DFT results

Q: What does r2SCAN+D4 give for a sheet of Sb2SSe2 (R-3m) (1 layer)?
A: The E_f is -0.25 eV atom⁻¹.

Q: What does WC give for KSrHgSb (F-43m) (remark: doubtful)?
A: The CBM effective mass is 0.19 mₑ.

Task: estimate the r2SCAN+U result for monoclinic VSbO2 (C2/m).
Answer: V 3d partial density of states at the Fermi level per eV per V atom 0.60, Sb 5s partial density of states at the Fermi level per eV per Sb atom 0.059, Sb 5p partial density of states at the Fermi level per eV per Sb atom 0.32 and O 2p partial density of states at the Fermi level per eV per O atom 0.059

Task: estimate the r2SCAN+U result for triclinic CoTi3Sn2(PO4)6 (P1) (remark: without LO-TO splitting).
Answer: highest optical phonon frequency at Γ 1241 cm⁻¹

Task: estimate the r2SCAN+rVV10 result for rhombohedral Cs4SrGe3Se9 (R3).
Answer: volume per atom 32.8 Å3/atom

Task: estimate the hybrid DFT (HSE06) result for the point defect Si_O in cubic Dy2O3 (Ia-3) (remark: 4f levels left out).
Answer: trap level E_t − E_v (3+/4+) 3.30 eV, trap depth E_c − E_t (3+/4+) 2.18 eV, trap level E_t − E_v (2−/0) 4.83 eV and trap depth E_c − E_t (2−/0) 0.66 eV

Q: What does DFT (r2SCAN) give for orthorhombic Hf4Zr3In (Immm)?
A: The average QTAIM charge of Hf is 0.00 e, the average QTAIM charge of Zr is 0.48 e and the average QTAIM charge of In is -1.43 e.

Q: What does DFT (r2SCAN) give for rhombohedral Sc3RhO6 (R-3)?
A: The elastic stiffness C15 is -0.5 GPa.

Q: What does DFT (r2SCAN) give for trigonal Ti2Ni3Zn (P-3m1) (remark: metallic, and in good metals electrons carry most of the heat)?
A: The Pugh's ratio B/G is 3.06, the v_l is 5.80 km s⁻¹, the transverse speed of sound is 2.77 km s⁻¹, the average sound speed v_avg is 3.11 km s⁻¹, the characteristic Debye temperature Θ is 397 K and the minimal lattice thermal conductivity (k_min) is 1.2 W/(m K).

Task: estimate the DFT (r2SCAN) result for monoclinic Zn2Ga4Sn (C2/m).
Answer: Fermi-level DOS including spin-orbit effects 0.30 per eV per atom

Task: estimate the r2SCAN with HSE06 band edges result for the point defect Li_Cd in tetragonal ordered Mg0.8Cd0.2S (I-4m2).
Answer: emission linewidth at room temperature for electron capture by the 0 charge state 0.50 eV

Task: estimate the PET-MAD-S 1.6 (machine-learned potential) result for monoclinic Ga2S2Te (Cc) (uniaxially strained by -1.5% along [100]).
Answer: minimum optical phonon frequency ω_min at the Γ point (imaginary modes negative) 56.35 cm⁻¹

Q: What does hybrid DFT (HSE06) give for the point defect H_i in pyrochlore Lu2Sn2O7?
A: The trap level E_t − E_v (−/+) is 3.52 eV and the trap depth E_c − E_t (−/+) is 0.89 eV.

Task: estimate the r2SCAN+U result for orthorhombic AgPdCrO4 (Imma).
Answer: CBM effective mass 1.70 mₑ

Task: estimate the r2SCAN+U result for tetragonal ZrVO4 (I4_1md).
Answer: local magnetic moment on V 0.83 μ_B

Q: What does DFT (r2SCAN) give for monoclinic Sc5GeSe5 (C2/m)?
A: The unscreened plasma frequency ω_p from the r²SCAN functional is 2.82 eV, the ρ(300 K) for 8 nm × 8 nm wire from r2SCAN is 46.6 μΩ-cm, the electrical resistivity due to phonon scattering at 77 K, calculated with Ziman's formula and the r2SCAN functional is 3.26 μΩ-cm, the τ_Drude (300 K, r2SCAN) is 21.7 fs, the phonon-limited temperature coefficient of resistivity α (r2SCAN, 300 K) is 0.382 % per K and the ρ_max/ρ_min over crystal directions in r2SCAN is 1.27.

Q: What does DFT (r2SCAN) give for hexagonal Pd6Ga2Sb (P-62m)?
A: The real part of the dielectric function at 633 nm is -0.08 and the imaginary permittivity ε″ at 633 nm is 20.

Task: estimate the r2SCAN+U result for monoclinic SrFe2O4 (P2_1/m).
Answer: calculated lowest direct bandgap 1.98 eV

Task: estimate the r2SCAN+rVV10 with HSE06 band edges result for MoTeSe on PtSe2 (remark: this method failed a lab check: barrier for holes).
Answer: VBM of PtSe2 relative to MoTeSe -0.062 eV

Q: What does DFT (r2SCAN) give for crystalline Ru3Zr on amorphous Al2O3 with 4.5 O/nm² between them (remark: a learned potential made the glass; this method failed its lab check)?
A: The effective work function is 4.320 eV.

Task: estimate the DFT (r2SCAN) result for orthorhombic CoNi5 (Cmmm).
Answer: Fermi-level density of states 0.95 per eV per atom

Q: What does DFT (PBEsol) give for Lu9Al3O2 (P-3m1)?
A: The volume per atom is 20.5 Å3/atom.

Task: estimate the r2SCAN+U+rVV10 result for triclinic MoHC2O3Cl6 (P-1).
Answer: size of the H NMR quadrupolar coupling C_Q 0.222 MHz and position of the highest-frequency peak in the hydrogen NQR spectrum 0.173 MHz

Task: estimate the HSE06+SOC result for conduction electrons in strontiofluorite (SrF2).
Answer: maximum S²σ/τ at room temperature 3.0 ×10¹⁰ W/(m K² s), maximum S²σ/τ at 600 K 8.4 ×10¹⁰ W/(m K² s) and maximum S²σ/τ at 900 K 15 ×10¹⁰ W/(m K² s)

Task: estimate the r2SCAN+rVV10 result for Cu2TeBr (P4mm).
Answer: unscreened Drude ħω_p 3.65 eV, unscreened plasma energy (minimum over polarisation directions) 0.45 eV, ħω of the lowest plasmon 16.48 eV, solar absorptance of an opaque sample 62 %, T_lum (film thickness 10 nm) 80 % and hyperbolic bandwidth 1.12 eV

Task: estimate the DFT (PBEsol) result for orthorhombic Pd5Al3 (Cmmm).
Answer: volume per atom 14.1 Å3/atom

Task: estimate the DFT (r2SCAN) result for Y2FePt3Ge4 (P-4m2).
Answer: number of electrons in occupied 4s states per Ge atom 1.4, barycentre of the filled part of the Ge 4s band referenced to the Fermi energy -9.37 eV, number of electrons in occupied 4p states per Ge atom 3.0 and barycentre of the filled part of the Ge 4p band referenced to the Fermi energy -3.95 eV

Q: What does hybrid DFT (HSE06) give for a configurationally random alloy of Cd0.886Hg0.114Te (F-43m)?
A: The calculated band gap E_g is 1.36 eV.

Q: What does HSE06+SOC give for holes in 1T-HfS2?
A: The Seebeck coefficient at room temperature and a carrier concentration of 1e+18 cm⁻³ is 576 uV/K, the Seebeck coefficient at room temperature and a carrier concentration of 1e+19 cm⁻³ is 378 uV/K, the Seebeck coefficient at room temperature and a carrier concentration of 1e+20 cm⁻³ is 183 uV/K and the Seebeck coefficient at room temperature and a carrier concentration of 1e+21 cm⁻³ is 47 uV/K.

Q: What does BEEF-vdW give for tetragonal Hf2MoPt (P4/mmm)?
A: The N(E) within ~0.2 eV of E_F is 0.703 states/eV per atom, the average electron speed at the Fermi level is 4.051 10⁵ m/s, the G_VRH is 67.35 GPa, the VRH Young's modulus is 178.6 GPa, the elastic stiffness coefficient c11 is 265.1 GPa and the elastic stiffness coefficient c12 is 139.3 GPa.

Q: What does r2SCAN+U give for Ag3MnF8 (C222)?
A: The ρλ figure of merit along the worst transport axis is 296 ×10⁻¹⁶ Ω m² and the current spin polarisation P is 99 %.

Task: estimate the r2SCAN with HSE06 band edges result for Nd on Cu's site in Cu2GeSe3 (Cc) (site 4a at 0 0.08 0, in the growth that favours it most) (remark: further charges may be stable).
Answer: defect formation energy at the valence band maximum (q = +2) 2.04 eV